Calculated properties

At the r2SCAN+rVV10 level, amorphous Si0.61Ba0.26La0.13OxNy (N/(N+O) = 0.13) (remark: a learned potential made the glass) shows a harmonic specific heat at 100 K of 0.203 J/(g K), a harmonic specific heat at 150 K of 0.287 J/(g K), a harmonic specific heat at 200 K of 0.354 J/(g K), a harmonic specific heat at 250 K of 0.409 J/(g K), a harmonic specific heat at room temperature of 0.453 J/(g K) and a harmonic specific heat at 400 K of 0.518 J/(g K).
According to r2SCAN with HSE06's shift, amorphous Si59Ca41 oxynitride with 37% N (remark: a learned potential made the glass) has a calculated Tauc gap energy ET of 5.036 eV and an index of refraction at 633 nm of 1.795.